Calculated properties

Compound & Symmetry & Method & Result \\
\hline
Ba$_{3}$InN & C2/m, #12 & r²SCAN+rVV10 & unit-cell volume (20 atoms) 704.2 Å³ \\
Ti$_{3}$W$_{2}$ & R$\bar{3}$m, #166 & LAK & unit-cell volume (hexagonal axes) 254.8 Å³; number of atoms in the cell 15 \\
AlB3P3As & Cm & GFN1-xTB (tight binding) & cell volume V 231.8 Å³; number of atoms in the cell 16 \\
BaSr$_{2}$S$_{3}$ & C2/c, #15 & PBEsol+SOC & unit-cell volume 679.8 Å³; number of atoms in the cell 24 \\
Hf$_{3}$ZrSi$_{4}$S$_{4}$ & I4mm, #107 & PET-MAD-S 1.6+D3(BJ) (machine-learned potential) & volume of the unit cell 394.3 Å³; number of atoms in the cell 24 \\
zinc germanium arsenide & R3m, #160 & CHGNet 0.3.0 (machine-learned potential) & volume of the unit cell (hexagonal axes) 285.6 Å³; number of formula units Z 3 \\
MgNa2SnS4 & I-4 & PET-OMat-S (machine-learned potential) & unit cell volume (16 atoms) 426.6 Å³ \\
NbV$_{2}$Au$_{9}$ & P$\bar{3}$m1, #164 & PET-OMat-S (machine-learned potential) & conventional cell volume (Z = 1) 213.1 Å³; volume per atom 17.76 Å³ \\